Task: estimate the r²SCAN result for LaYCu2O2Se2 (P4mm).
Answer: S_vib at 50 K 37.6 J/(mol K), S_vib at 100 K 101.6 J/(mol K), S_vib at 200 K 201.6 J/(mol K), S_vib at 298 K 270.4 J/(mol K), S_vib at 600 K 402.4 J/(mol K) and S_vib at 1000 K 502.4 J/(mol K)

Task: estimate the r²SCAN+U result for Sr2MnAlO5 (Ima2).
Answer: S_vib at 50 K 11.7 J/(mol K), S_vib at 100 K 45.9 J/(mol K), S_vib at 200 K 122.4 J/(mol K), S_vib at 298 K 185.4 J/(mol K), S_vib at 600 K 321.3 J/(mol K) and S_vib at 1000 K 431.1 J/(mol K)

Q: What does r²SCAN+rVV10 give for Ho(OH)2Cl (P21/m)?
A: The S_vib at 50 K is 9.0 J/(mol K), the S_vib at 100 K is 30.0 J/(mol K), the S_vib at 200 K is 72.0 J/(mol K), the S_vib at 298 K is 108.0 J/(mol K), the S_vib at 600 K is 186.0 J/(mol K) and the S_vib at 1000 K is 250.8 J/(mol K).

Task: estimate the r²SCAN result for Sc3SnB (Pm-3m).
Answer: S_vib at 50 K 11.0 J/(mol K), S_vib at 100 K 41.5 J/(mol K), S_vib at 200 K 96.5 J/(mol K), S_vib at 298 K 137.5 J/(mol K), S_vib at 600 K 217.5 J/(mol K) and S_vib at 1000 K 280.0 J/(mol K)

Q: What does r²SCAN give for BaGaPO (P3m1)?
A: The S_vib at 50 K is 16.0 J/(mol K), the S_vib at 100 K is 42.8 J/(mol K), the S_vib at 200 K is 88.4 J/(mol K), the S_vib at 298 K is 122.0 J/(mol K), the S_vib at 600 K is 187.2 J/(mol K) and the S_vib at 1000 K is 237.2 J/(mol K).

Q: What does r²SCAN give for CaB5O7F3 (Cmc21)?
A: The S_vib at 50 K is 13 J/(mol K), the S_vib at 100 K is 50 J/(mol K), the S_vib at 200 K is 130 J/(mol K), the S_vib at 298 K is 205 J/(mol K), the S_vib at 600 K is 395 J/(mol K) and the S_vib at 1000 K is 571 J/(mol K).

Q: What does r²SCAN+rVV10 give for Ba3Mn2S6 (I4/mmm)?
A: The S_vib at 50 K is 44 J/(mol K), the S_vib at 100 K is 136 J/(mol K), the S_vib at 200 K is 285 J/(mol K), the S_vib at 298 K is 385 J/(mol K), the S_vib at 600 K is 571 J/(mol K) and the S_vib at 1000 K is 711 J/(mol K).

Q: What does r²SCAN give for LiPdAlF6 (P-31c)?
A: The S_vib at 50 K is 9.0 J/(mol K), the S_vib at 100 K is 39.6 J/(mol K), the S_vib at 200 K is 113.4 J/(mol K), the S_vib at 298 K is 178.2 J/(mol K), the S_vib at 600 K is 316.8 J/(mol K) and the S_vib at 1000 K is 426.6 J/(mol K).

Q: What does r²SCAN give for Rb2LiAsO4 (Cmc21)?
A: The S_vib at 50 K is 31.2 J/(mol K), the S_vib at 100 K is 80.8 J/(mol K), the S_vib at 200 K is 158.4 J/(mol K), the S_vib at 298 K is 216.0 J/(mol K), the S_vib at 600 K is 336.8 J/(mol K) and the S_vib at 1000 K is 433.6 J/(mol K).

Q: What does r²SCAN give for Ti6Pd7Al16 (Fm-3m)?
A: The S_vib at 50 K is 55 J/(mol K), the S_vib at 100 K is 209 J/(mol K), the S_vib at 200 K is 528 J/(mol K), the S_vib at 298 K is 771 J/(mol K), the S_vib at 600 K is 1247 J/(mol K) and the S_vib at 1000 K is 1610 J/(mol K).

Q: What does r²SCAN give for PbZr3O4F6 (Fm-3m)?
A: The S_vib at 50 K is 22 J/(mol K), the S_vib at 100 K is 74 J/(mol K), the S_vib at 200 K is 195 J/(mol K), the S_vib at 298 K is 297 J/(mol K), the S_vib at 600 K is 514 J/(mol K) and the S_vib at 1000 K is 686 J/(mol K).

Q: What does r²SCAN+U give for SrNiP2O7 (P21/c)?
A: The S_vib at 50 K is 12 J/(mol K), the S_vib at 100 K is 50 J/(mol K), the S_vib at 200 K is 125 J/(mol K), the S_vib at 298 K is 190 J/(mol K), the S_vib at 600 K is 339 J/(mol K) and the S_vib at 1000 K is 466 J/(mol K).

Task: estimate the r²SCAN+rVV10 result for SrAl2Te4 (I422).
Answer: S_vib at 50 K 52.5 J/(mol K), S_vib at 100 K 122.5 J/(mol K), S_vib at 200 K 219.1 J/(mol K), S_vib at 298 K 282.8 J/(mol K), S_vib at 600 K 401.1 J/(mol K) and S_vib at 1000 K 489.3 J/(mol K)

Task: estimate the r²SCAN result for BaCuTiS3 (Cmcm).
Answer: S_vib at 50 K 18.6 J/(mol K), S_vib at 100 K 61.2 J/(mol K), S_vib at 200 K 136.8 J/(mol K), S_vib at 298 K 189.6 J/(mol K), S_vib at 600 K 289.8 J/(mol K) and S_vib at 1000 K 365.4 J/(mol K)

Task: estimate the r²SCAN+rVV10 result for La2Se3 (P21/m).
Answer: S_vib at 50 K 28.5 J/(mol K), S_vib at 100 K 82.0 J/(mol K), S_vib at 200 K 157.0 J/(mol K), S_vib at 298 K 204.5 J/(mol K), S_vib at 600 K 290.0 J/(mol K) and S_vib at 1000 K 353.5 J/(mol K)
Measurements on La2Se3 (I-43d) find a standard entropy of 202.2 J/(mol K) (298.15 K, low-temperature calorimetry).

Q: What does r²SCAN+rVV10 give for BaB2S4 (R-3c)?
A: The S_vib at 50 K is 33.6 J/(mol K), the S_vib at 100 K is 77.0 J/(mol K), the S_vib at 200 K is 143.5 J/(mol K), the S_vib at 298 K is 193.2 J/(mol K), the S_vib at 600 K is 297.5 J/(mol K) and the S_vib at 1000 K is 381.5 J/(mol K).

Task: estimate the r²SCAN+U result for MnInGaO4 (Imma).
Answer: S_vib at 100 K 31.5 J/(mol K), S_vib at 200 K 88.9 J/(mol K), S_vib at 298 K 138.6 J/(mol K), S_vib at 600 K 245.7 J/(mol K) and S_vib at 1000 K 331.8 J/(mol K)

Task: estimate the r²SCAN result for BaSrF4 (I41/amd).
Answer: S_vib at 50 K 13.8 J/(mol K), S_vib at 100 K 52.2 J/(mol K), S_vib at 200 K 124.8 J/(mol K), S_vib at 298 K 177.6 J/(mol K), S_vib at 600 K 277.8 J/(mol K) and S_vib at 1000 K 353.4 J/(mol K)

Q: What does r²SCAN give for hexagonal La2O2S?
A: The S_vib at 50 K is 9.5 J/(mol K), the S_vib at 100 K is 37.5 J/(mol K), the S_vib at 200 K is 92.5 J/(mol K), the S_vib at 298 K is 134.0 J/(mol K), the S_vib at 600 K is 215.5 J/(mol K) and the S_vib at 1000 K is 277.5 J/(mol K).

Q: What does r²SCAN+rVV10 give for Mg2Al2Se4S (P-3m1)?
A: The S_vib at 50 K is 27.9 J/(mol K), the S_vib at 100 K is 87.3 J/(mol K), the S_vib at 200 K is 193.5 J/(mol K), the S_vib at 298 K is 270.9 J/(mol K), the S_vib at 600 K is 420.3 J/(mol K) and the S_vib at 1000 K is 532.8 J/(mol K).

Task: estimate the r²SCAN result for Gd6WO12 (R-3).
Answer: S_vib at 50 K 36 J/(mol K), S_vib at 100 K 122 J/(mol K), S_vib at 200 K 291 J/(mol K), S_vib at 298 K 431 J/(mol K), S_vib at 600 K 726 J/(mol K) and S_vib at 1000 K 958 J/(mol K)
When Gd6WO12 (phase not stated) is measured, the standard entropy is 569 J/(mol K) (298 K).

Q: What does r²SCAN+rVV10 give for AgGaGeSe4 (I-4)?
A: The S_vib at 50 K is 45.5 J/(mol K), the S_vib at 100 K is 109.9 J/(mol K), the S_vib at 200 K is 205.8 J/(mol K), the S_vib at 298 K is 270.2 J/(mol K), the S_vib at 600 K is 388.5 J/(mol K) and the S_vib at 1000 K is 476.7 J/(mol K).

Task: estimate the r²SCAN result for double perovskite Sr2SmSbO6.
Answer: S_vib at 50 K 18 J/(mol K), S_vib at 100 K 67 J/(mol K), S_vib at 200 K 161 J/(mol K), S_vib at 298 K 235 J/(mol K), S_vib at 600 K 390 J/(mol K) and S_vib at 1000 K 513 J/(mol K)

Q: What does r²SCAN+U+rVV10 give for MoF5 (C2/m)?
A: The S_vib at 50 K is 18.0 J/(mol K), the S_vib at 100 K is 52.2 J/(mol K), the S_vib at 200 K is 111.6 J/(mol K), the S_vib at 298 K is 156.0 J/(mol K), the S_vib at 600 K is 247.8 J/(mol K) and the S_vib at 1000 K is 321.0 J/(mol K).
In the lab, MoF5 (C2/m) shows a standard entropy of 178.7 J/(mol K) (monoclinic, 298 K).